DFT results

[r²SCAN+U shifted to the HSE06 gap] Rb₂FeF₅ in Pnma: static refractive index n(0) = 1.50, electronic dielectric constant = 2.25, optical constant n at 589 nm = 1.51, long-wavelength birefringence = 0.004, birefringence at 589 nm = 0.005, V-number = 55
[r²SCAN+rVV10] RbYZnBr₆ in P312: E_form = -1.70 eV per atom
[r2SCAN meta-GGA] CaScO(BO3) in Pnma: bulk/shear modulus ratio = 2.21, longitudinal acoustic velocity = 7.71 km/s, vt = 4.09 km/s, Debye velocity = 4.57 km/s, Debye temperature θD = 603 K, minimum lattice thermal conductivity κ_min = 1.7 W/mK
[r²SCAN+U shifted to the HSE06 gap] MgAl₄VO₈ in R3m: calculated absorption onset relative to the band gap = 2.65 eV, direct absorption onset at α = 10 μm⁻¹ = 7.26 eV, direct-transition absorption coefficient α(589 nm) = 0.00 per μm, ideal solar cell efficiency η (thickness L = 0.5 μm, direct absorption) = 1.1 %
[Boltzmann equation in r²SCAN+U] NaV(HPO₄)(PO₄) in Pc: κC/(κP + κC) at T = 300 K (r2SCAN+U phonon BTE) = 22.00 %, mean phonon Γ/ω at 300 K (r2SCAN+U BTE) = 2.70 %
[r²SCAN+U] ZnFeIrO6 in P-31c: average atomic basin volume of zinc from Bader analysis = 8.9 Å^3, average atomic basin volume of iron from Bader analysis = 6.9 Å^3, average atomic basin volume of iridium from Bader analysis = 10.5 Å^3, average atomic basin volume of oxygen from Bader analysis = 11.5 Å^3
[SevenNet-l3i5 (machine-learned potential)] Zr3Ga5 in Pmmm (remark: doubtful: it relaxed to a cell whose proportions differ from the given one's by over 8%): softest optical mode frequency at q = 0 (negative if unstable) = 56.52 cm⁻¹
[r2SCAN meta-GGA] Mg₄Zn₃Ga₄ in P2/m: average atomic basin volume of magnesium from Bader analysis = 6.9 Å^3, average atomic basin volume of zinc from Bader analysis = 22.8 Å^3, average atomic basin volume of gallium from Bader analysis = 24.4 Å^3
[DFT (PBEsol)] Ga₂SbSe₄ in I4/m, keeping the Ga₂SbS₄ lattice: softest optical mode frequency at q = 0 (negative if unstable) = -42.06 cm⁻¹
[r²SCAN with HSE06 band edges] 2H-AgCoO2 in P63/mmc, Dy on Ag's site, in the growth that favours it most (remark: further charges may be stable): formation energy at the VBM for charge state +2 = 2.14 eV
[r2SCAN meta-GGA] L12 TiPt3 in Pm-3m, Ir substituting for Pt, 1 in 24: mean density of states in a window of roughly ±0.4 eV centred on EF = 0.556 states/eV per atom
[r2SCAN meta-GGA] Ti5Sn3Si in P63/mcm: lightness in the CIE L*a*b* color space = 74, redness (a*) = 4, b* = 3, C* value in CIELAB color space = 5
[r2SCAN meta-GGA] YRhC₂ in Amm2: absorptive part of the interband relative permittivity at 0.5 eV = 10, absorptive part of the interband relative permittivity at 0.75 eV = 23, absorptive part of the interband relative permittivity at 1 eV = 12, absorptive part of the interband relative permittivity at 1.25 eV = 6.5, absorptive part of the interband relative permittivity at 1.5 eV = 4.8, absorptive part of the interband relative permittivity at 2 eV = 12
[HSE06 hybrid DFT] HgZn₅S₅Se in P3m1, uniaxially strained by -0.8% along [0001]: cell parameter a = 3.924 angstrom, unit-cell parameter c = 19.22 angstrom, ρ_calc = 4.969 g/cm³, nearest-neighbor distance averaged over all atoms = 2.370 angstrom, minimum first-shell coordination distance d_min of Se = 2.433 angstrom, longest Se bond length in the first coordination shell = 2.460 angstrom
[r2SCAN meta-GGA] Rb2NaCo(CN)6 in P21/c: me* = 30.00 m0
[r²SCAN+U] Ba2Cu2PtO6 in Cm: Ba 5p orbital occupancy per atom = 5.9, occupied Ba 5p band center relative to the valence band maximum = -11.66 eV, Cu 3d orbital occupancy per atom = 9.3, occupied Cu 3d band center relative to the valence band maximum = -3.89 eV, Pt 5d orbital occupancy per atom = 7.5, occupied Pt 5d band center relative to the valence band maximum = -3.86 eV
[r2SCAN meta-GGA] Ta7Ir6B8 in P6/m: bulk modulus = 323 GPa
[r²SCAN + spin-orbit coupling] Hg₃CdSe₄ in Pmn2₁, electrons as charge carriers (remark: The undoped crystal's own electrons and holes change the coefficient by 10 μV/K or more up to 10¹⁸ per cm³ at 300 K, up to 10¹⁸ at 600 K and up to 10¹⁹ at 900 K, and the second set's often at heavier doping and lower temperature too. Those values hang on the gap, and on giving electrons and holes the same relaxation time. r2SCAN can close a real gap. HSE06 gives these bands a gap of 0.21 eV): thermoelectric power (TEP) at 900 K with doping of 1e+18 per cubic centimetre = -74 μV K⁻¹, thermoelectric power (TEP) at 900 K with doping of 1e+19 per cubic centimetre = -86 μV K⁻¹
[r2SCAN meta-GGA] Ca₂Zn₅Si₃ in P-4m2: minimum zinc–silicon bond distance d_min = 2.43 angstrom, NN Si–Si separation = 2.48 angstrom, NN Zn–Zn separation = 2.54 angstrom, minimum calcium–zinc bond distance d_min = 3.17 angstrom
[r2SCAN meta-GGA] Tm₂Ru₂O₇ in Fd-3m, for T = 600 K: 50% thermal conductivity accumulation frequency at 100 nm grain size = 58 cm⁻¹, 90% thermal conductivity accumulation frequency at 100 nm grain size = 379 cm⁻¹
[r²SCAN + spin-orbit coupling] L21 Co₂VSi: orbital moment of Co for a-axis magnetisation = 0.022 Bohr magnetons, orbital moment of V for a-axis magnetisation = 0.004 Bohr magnetons
[r2SCAN meta-GGA] Ti5Ga2Si2 in Cmce: absorption cross section per particle volume (C_abs/V) for a small sphere immersed in water, 400 to 700 nm = 15 μm²/μm³, absorption cross section per particle volume (C_abs/V) for a small sphere immersed in water, 700 to 1350 nm = 5.2 μm²/μm³
[r²SCANh] chalcopyrite CdGeP2 in I-42d: E_form = -0.18 eV per atom; vs expt.: formation enthalpy = -97.2 kJ/mol
[r2SCAN meta-GGA] HfZn2Ge2 in Cmcm: plasma energy = 3.89 eV, Fermi-surface rms average of vF = 5.61 ×10⁵ m/s, bulk resistivity × electron mean free path = 20.2 ×10⁻¹⁶ Ω m², plasma frequency along the direction where it is lowest = 3.02 eV, largest intraband plasma frequency = 4.27 eV, ρλ along the most favorable axis = 17.1 ×10⁻¹⁶ Ω m²
[r2SCAN meta-GGA] ZrAuIn in F-43m, at 600 K: 50% thermal conductivity accumulation frequency at 100 nm grain size = 66 cm⁻¹, 90% thermal conductivity accumulation frequency at 100 nm grain size = 136 cm⁻¹
[AM05] InAl₃N₂P₂ in P3m1: E_form = -0.36 eV per atom
[r2SCAN meta-GGA] Co₈Pt₃(010) slab in C2/m, top layer Co₈Pt₃, then Co₈Pt₃: electron work function = 4.66 eV
[r2SCAN meta-GGA] Ba2Zn7F18 in P-1, at 300 K: 50% thermal conductivity accumulation frequency at 100 nm grain size = 49 cm⁻¹, 90% thermal conductivity accumulation frequency at 100 nm grain size = 177 cm⁻¹
[r2SCAN meta-GGA] Ti₄Au₂SiC₂ in P6₃/mmc: E_form = -0.74 eV per atom
[HSE06 hybrid DFT] AgCuSc₂O₄ in P-6m2: calculated VBM–CBM gap = 3.07 eV
[r2SCAN meta-GGA] Li₈Pb₃ in R-3m, Li–Pb exchange defect, charge: 0: ΔE for site exchange of a nearby atom pair = 0.97 eV
[rVV10] Al₃As₂Sb(100) slab in Pmn2₁, thickness t = 12.4 Å (remark: doubtful: it includes the strain energy of another functional's geometry): γ_surf = 0.76 J/m2